compound; symmetry; method; result
Sc₃Cu₂Zn₇; No. 166; r2SCAN; "avg. Bader charge (Sc) 1.51 e; avg. Bader charge (Cu) -0.45 e; avg. Bader charge (Zn) -0.52 e"
NaPu4O12; P-1; r2SCAN+U; "avg. Bader charge (Na) 0.89 e; avg. Bader charge (Pu) 2.69 e; avg. Bader charge (O) -0.97 e"
LiSc(IO₃)₄; No. 2; r2SCAN+rVV10; "avg. Bader charge (Li) 0.92 e; avg. Bader charge (Sc) 2.17 e; avg. Bader charge (I) 2.74 e; avg. Bader charge (O) -1.17 e"
PuSn₂Sb; No. 123; r2SCAN+rVV10; "avg. Bader charge (Pu) 1.17 e; avg. Bader charge (Sn) -0.26 e; avg. Bader charge (Sb) -0.66 e"
Tl₂Pt(IO₃)₆; No. 148; r2SCAN; "avg. Bader charge (Tl) 0.86 e; avg. Bader charge (Pt) 1.72 e; avg. Bader charge (I) 2.67 e; avg. Bader charge (O) -1.08 e"
Ca6PdO8; Fm-3m; r2SCAN; "avg. Bader charge (Ca) 1.54 e; avg. Bader charge (Pd) 1.35 e; avg. Bader charge (O) -1.33 e"
Mg₁₄NbZn; No. 38; r2SCAN; "avg. Bader charge (Nb) -5.03 e; avg. Bader charge (Zn) -1.82 e"
Y₂CuAu₃Ga₄; No. 115; r2SCAN; "avg. Bader charge (Y) 1.80 e; avg. Bader charge (Cu) -0.28 e; avg. Bader charge (Au) -1.39 e; avg. Bader charge (Ga) 0.21 e"
Sr₅Au₂Ge₂; No. 64; r2SCAN; "avg. Bader charge (Sr) 1.32 e; avg. Bader charge (Au) -1.54 e; avg. Bader charge (Ge) -1.77 e"
Sc₂Pd₃Cu₄; No. 12; r2SCAN; "avg. Bader charge (Sc) 1.60 e; avg. Bader charge (Pd) -0.77 e; avg. Bader charge (Cu) -0.22 e"
FeRuO₄; No. 109; r2SCAN+U; "avg. Bader charge (Fe) 1.97 e; avg. Bader charge (Ru) 2.17 e; avg. Bader charge (O) -1.03 e"
Mg₂AuGa₂; No. 12; r2SCAN; "avg. Bader charge (Mg) 1.57 e; avg. Bader charge (Au) -2.13 e; avg. Bader charge (Ga) -0.50 e"
BaTe₂F₁₀; No. 15; r2SCAN+rVV10; "avg. Bader charge (Ba) 1.79 e; avg. Bader charge (Te) 2.79 e; avg. Bader charge (F) -0.74 e"
C₁₆H₁₂CoN₈; No. 2; r2SCAN+rVV10; "avg. Bader charge (Co) 1.40 e; avg. Bader charge (C) 0.47 e; avg. Bader charge (N) -1.39 e; avg. Bader charge (H) 0.18 e"
Rb₂UCl₅; No. 62; r2SCAN+U; "avg. Bader charge (Rb) 0.87 e; avg. Bader charge (U) 2.15 e; avg. Bader charge (Cl) -0.78 e"
MgAl₂GeO₆; No. 15; r2SCAN; "avg. Bader charge (Mg) 1.78 e; avg. Bader charge (Al) 2.58 e; avg. Bader charge (Ge) 2.45 e; avg. Bader charge (O) -1.56 e"